PbSnO3/Sr0.5Pb0.5SnO3 on Sr0.5Pb0.5SnO3(001)
functional: a dielectric-dependent hybrid with spin–orbit coupling
remark: this method failed a lab check: barrier for electrons
electron barrier from PbSnO3 into Sr0.5Pb0.5SnO3: 0.140 eV

LiNpO6As (space group P-1)
functional: r²SCAN+U
As quadrupolar coupling magnitude: 10.2 MHz
maximum arsenic nuclear quadrupole resonance (NQR) frequency: 5.10 MHz